* Li2CrF5 (#15): r2SCAN (remark: another spin order may be lower) total magnetic moment 3.00 μB per formula unit
* nickel(III) fluoride (#149): r2SCAN total magnetic moment 0.00 μB per formula unit
* PdAg4Au4 (#139): r2SCAN total spin moment 0.00 μB per formula unit
* Sc2CrIr9 (P4/mmm): r2SCAN (remark: another spin order may be lower) magnetic moment per formula unit 0.86 μB